Computed values

With r2SCAN+U+rVV10, we obtain for GeO4Ti [Cmmm, #65] a lattice thermal conductivity along a at 300 K by the Boltzmann equation in r2SCAN+U of 19.05 W/(m K), a lattice thermal conductivity along b at 300 K by the Boltzmann equation in r2SCAN+U of 21.37 W/(m K), a lattice thermal conductivity along c at 300 K by the Boltzmann equation in r2SCAN+U of 33.74 W/(m K), a share of the heat-carrying phonons' scattering that is by four-phonon collisions at 300 K by the Boltzmann equation in r2SCAN+U of 4.3 %, a free path beyond which half of the heat is carried at 300 K by the Boltzmann equation in r2SCAN+U of 32.6 nm and a mean lattice thermal conductivity with one isotope of each element at 300 K by the Boltzmann equation in r2SCAN+U of 25.21 W/(m K).

Calculations on CuLuO3 [Pnma, #62] with r2SCAN+U yield a lattice thermal conductivity along a at 300 K by the Boltzmann equation in r2SCAN+U of 5.01 W/(m K), a lattice thermal conductivity along b at 300 K by the Boltzmann equation in r2SCAN+U of 10.16 W/(m K), a lattice thermal conductivity along c at 300 K by the Boltzmann equation in r2SCAN+U of 6.19 W/(m K), a lattice thermal conductivity in its best direction at 300 K by the Boltzmann equation in r2SCAN+U of 10.16 W/(m K), a free path beyond which half of the heat is carried at 300 K by the Boltzmann equation in r2SCAN+U of 31.4 nm and a mean lattice thermal conductivity with one isotope of each element at 300 K by the Boltzmann equation in r2SCAN+U of 7.17 W/(m K).